- Fm-3m Ba2MgWO6(100) on Pnma BaH2(100): r²SCAN+rVV10 with HSE06 band edges VBO (film − the substrate) -1.81 eV, CBO (film − the substrate) -1.40 eV
- monoclinic PbTi₃O₇ (101)/rhombohedral cadmium chloride (0001) heterojunction, fit 2: r²SCAN+rVV10 with HSE06 band edges VBO (film − the substrate) 1.37 eV, CBO (film − the substrate) -0.204 eV